Simulation summary

compound, space group, case, theory, remark, CBM effective mass [m_0]
C11H14N2O7S, P21, -, r2SCAN+rVV10, -, 25.00
tetragonal NaAgO, "I4/mmm, tetragonal", -, DFT (r2SCAN), -, 0.61
cubic SrHfF6, "Fm-3m, cubic", -, mBEEF, -, 0.68
hexagonal Rb5CuAs2, "P63/mmc, hexagonal", -, r2SCAN+rVV10, -, 0.26
rhombohedral CsBiS2, "R3m, rhombohedral", -, DFT (r2SCAN), -, 0.26
trigonal SrZrV2O8, "P-3m1, trigonal", -, DFT-PBEsol, -, 1.10
trigonal LiRhSe2, "P-3m1, trigonal", P = 4 GPa, DFT-PBEsol, doubtful: the gap is so narrow that the bands may be inverted, 0.55
tetragonal RbGdTe4, "P4/nbm, tetragonal", -, r2SCAN+rVV10, -, 0.71
triclinic C16H14N4O2S, "P-1, triclinic", -, r2SCAN+rVV10, -, 7.50
hexagonal Na6MnTe4, "P63mc, hexagonal", -, r2SCAN+rVV10, -, 0.39
monoclinic In2S5, "C2/c, monoclinic", -, r2SCAN+rVV10, -, 0.41
rhombohedral Rb3K2LiBi2, "R-3m, rhombohedral", -, hybrid DFT (HSE06), -, 0.11